According to PET-OMat-S (machine-learned potential), La4BiAs2Te (Cmmm) has a conventional cell volume of 522.6 Å³, a number of atoms in the cell of 16 and a volume per atom of 32.66 Å³.